Formula	Symmetry	Method	Remark	Magnetization M [μB/atom]
KLaRu2O6	P4/mmm	WC	doubtful	0.0
Ga3SeS3	I-43m	DFT-r2SCAN	-	0.0
ThCr2Si2-type BaPd2As2	I4/mmm	DFT-r2SCAN	-	0.0
SrCdFe2O6	R32	DFT-r2SCAN	-	0.0
Cd3MnTe4	R3m	AM05	-	0.6
La5Sn2O12	C2/m	DFT-r2SCAN	-	0.1
Zn2Te3O8	C2/c	PBE0	-	0.0
Ba4Ta3VO12	Im-3m	r2SCAN+U	-	0.1